orthorhombic ordered Sn₀.₅Ge₀.₂Si₀.₃ (Imm2, orthorhombic), -1.6% isotropic strain within the (100) plane | MACE-MPA-0 (machine-learned potential) | lowest zone-center optical phonon frequency (negative if imaginary) 26.23 1/cm